Calculated properties

formula & space group & system & theory & remark & result \\
\hline
Hf$_{2}$TiInC & No. 123 & - & r2SCAN & - & Im ε$_{inter}$ at ħω = 0.5 eV 26; Im ε$_{inter}$ at ħω = 0.75 eV 23; Im ε$_{inter}$ at ħω = 1 eV 19; Im ε$_{inter}$ at ħω = 1.25 eV 16; Im ε$_{inter}$ at ħω = 1.5 eV 13; Im ε$_{inter}$ at ħω = 2 eV 12 \\
Ti$_{6}$TaNb$_{2}$ & No. 72 & - & r2SCAN & - & average Bader volume per Ti atom 13.7 Å3; average Bader volume per Ta atom 30.4 Å3; average Bader volume per Nb atom 23.5 Å3 \\
Mg(ClO$_{2}$)$_{2}$·6H$_{2}$O & No. 137 & - & r2SCAN+rVV10 & - & electron eff. mass (ab plane) 1.9 mₑ; electron effective mass along the c axis 5.3 mₑ \\
CdMgSSe & R3m & - & HSE06 & - & calculated E$_{g}$ 2.18 eV \\
F$\bar{4}$3m BP(110) covered by I$\bar{4}$3m Pd$_{16}$S$_{7}$(110) & - & - & r2SCAN+rVV10 & this method failed a lab check: work of separation & work of separation (WoS) 2.85 J/m2 \\
Mg2SO & Cmmm & - & LDA & - & lowest ω$_{opt}$(Γ) (< 0 if imaginary) 49.28 cm-1; mean electronic dielectric constant ε$_{∞}$ 3.735; orientationally averaged refractive index in the long-wavelength limit 1.933 \\
In$_{2}$Te$_{2}$Se & No. 109 & hole carriers & HSE06+SOC & - & maximum PF/τ at room temperature with a Seebeck coefficient of at least 100 μV/K in magnitude 5.9 ×10¹⁰ W/(m K² s) \\
α-ScO(OH) & Pnma & (100) surface & r2SCAN+rVV10 & - & surface ionization energy 7.21 eV \\
silicon-I & - & Se-vacancy pair (Se$_{\mathrm{Si}}$–v$_{\mathrm{Si}}$) & HSE06 & - & charge-state transition level (0/+1) referenced to the VBM 0.56 eV; charge-state transition level (0/+1) under the CBM 0.59 eV; charge-state transition level (−1/0) referenced to the VBM 1.03 eV; charge-state transition level (−1/0) under the CBM 0.12 eV \\
LaAlSe2 & Pm & - & r2SCAN shifted to the HSE06 gap & - & calculated absorption onset energy minus bandgap 0.70 eV; direct-transition absorption onset at α = 10 × 10⁴ cm⁻¹ 1.61 eV; direct absorption coefficient at 589 nm 34 per μm; ideal PCE at 0.5 μm absorber thickness (direct transitions only) 11.2 % \\
Tm$_{3}$Os(001) surface & No. 62 & terminated by 2 Tm over Tm & r2SCAN & - & vacuum work function 2.95 eV \\
Pu7PBr12 & R-3 & - & r2SCAN+U & - & saturation magnetization 0.69 T; spin polarization at E$_{F}$ 100 % \\
Ti$_{3}$NbPd$_{2}$ & No. 123 & - & PBEsol & - & density of states within about 0.4 eV of the Fermi energy 1.238 states/eV per atom \\
CaMgO$_{2}$ (calcium magnesium oxide) & No. 59 & T/K = 300 & r2SCAN & - & third-order force as a percentage of the second-order force for classical thermal displacements 13; % of heat-carrying phonon scattering from 4ph processes 23; wave-like tunneling share of κ$_{L}$ in percent 9 \\
KLa2TaO6 & C2/m & - & r2SCAN shifted to the HSE06 gap & - & refractive index (589 nm, 34° from c) 1.95; refractive index n along [010] at λ = 589 nm 1.96; refractive index at 589 nm in a direction 18° from the a axis 1.97 \\
ThB$_{2}$O$_{5}$ & No. 15 & - & r2SCAN & - & ⟨q$_{Bader}$⟩(Th) 2.92 e; ⟨q$_{Bader}$⟩(B) 2.43 e; ⟨q$_{Bader}$⟩(O) -1.56 e \\
CsLaTe$_{2}$ & No. 166 & - & r2SCAN+rVV10 & - & incompressibility 28 GPa \\
CaSc$_{3}$Ge$_{4}$Te$_{4}$ & No. 99 & - & r2SCAN+rVV10 & - & formation enthalpy -0.83 eV/atom \\
SrNb$_{x}$Ti$_{1-x}$O$_{3}$ (x = 0.5) & No. 221 & random substitutional alloy & r2SCAN & - & volume 12.5 Å³ per atom \\
Sc$_{4}$AsS$_{3}$(100) surface & No. 139 & - & r2SCAN & - & E$_{ad}$ (intact NH$_{3}$, r2SCAN) -0.90 eV \\
Cs3Pt2O4 & Cmcm & - & r2SCAN & - & electron effective mass m* 13.00 mₑ \\
Bi$_{2}$SiSe$_{5}$ & No. 2 & - & r2SCAN+rVV10 & - & volume 28.3 Å³ per atom \\
BaAl$_{4}$S$_{7}$ & No. 31 & - & r2SCAN & - & Ba 5p electron count per atom (filled states) 6.0; occupied Ba 5p band center relative to the valence band maximum -12.41 eV; Al 3p electron count per atom (filled states) 1.6; S 3p electron count per atom (filled states) 4.9; occupied S 3p band center relative to the valence band maximum -2.13 eV \\
ZnPb4S4Se & R3m & - & mBEEF & doubtful: it includes the strain energy of another functional's geometry & formation enthalpy -0.49 eV/atom \\
Cu$_{2}$CdSiS$_{4}$ & No. 31 & - & r2SCAN+rVV10 & - & incompressibility 84 GPa \\
MgPt5Bi & P4/mmm & - & r2SCAN & - & elastic stiffness C11 236 GPa; elastic stiffness C12 145 GPa; elastic stiffness C13 134 GPa; elastic stiffness C33 230 GPa; elastic stiffness C44 62.7 GPa; elastic stiffness C66 98.8 GPa \\
C8H24Cl2AuN4O8 & P-1 & - & r2SCAN+D3(BJ) & - & crystal density 2.255 g/cc; mean distance to the closest neighbouring atom 1.195 Å; a 7.734 Å; lattice parameter b 7.983 Å; unit-cell edge length c 8.333 Å; avg. NN distance at the Au site (4 neighbors) 2.226 Å \\
Nb$_{5}$Pt$_{4}$Zn & No. 123 & - & r2SCAN & - & σ$_{abs}$/V for a small spherical nanoparticle in water at λ = 400–700 nm 12 μm²/μm³; σ$_{abs}$/V for a small spherical nanoparticle in water at λ = 700–1350 nm 4.0 μm²/μm³ \\
CuZn$_{2}$SbSe$_{4}$ & No. 121 & - & r2SCAN+rVV10 & - & ⟨q$_{Bader}$⟩(Cu) 0.42 e; ⟨q$_{Bader}$⟩(Zn) 0.82 e; ⟨q$_{Bader}$⟩(Sb) 0.95 e; ⟨q$_{Bader}$⟩(Se) -0.75 e \\
Mg$_{2}$In$_{4}$Bi$_{3}$ & No. 2 & - & r2SCAN+rVV10 & - & normalized first moment of the occupied Bi 6p projected density of states about E$_{F}$ -2.63 eV \\
MoTeS & No. 160 & - & r2SCAN+rVV10 & - & electron effective mass m* 0.63 mₑ \\
MgPtZn & No. 187 & - & r2SCAN & - & Im ε$_{inter}$ at ħω = 0.5 eV 3.7; Im ε$_{inter}$ at ħω = 0.75 eV 2.5; Im ε$_{inter}$ at ħω = 1 eV 6.2; Im ε$_{inter}$ at ħω = 1.25 eV 22; Im ε$_{inter}$ at ħω = 1.5 eV 21; Im ε$_{inter}$ at ħω = 2 eV 17 \\